[PET-OMat-S (machine-learned potential)] InLa3S in #221: unit cell volume = 167.0 Å³, number of formula units Z = 1